{"compound": "Ca2Ni2Ga", "space_group": "C2/c", "method": "r²SCAN", "N_3d(EF) of Ca in states/(eV·Ca atom)": 0.19, "N_3d(EF) of Ni in states/(eV·Ni atom)": 0.34, "N_4s(EF) of Ga in states/(eV·Ga atom)": 0.025, "N_4p(EF) of Ga in states/(eV·Ga atom)": 0.63}
{"compound": "largely disordered CaPd gate on amorphous alumina", "method": "r2SCAN with HSE06 band edges", "remark": "a learned potential made the glass; doubtful", "hole injection barrier [eV]": 4.926}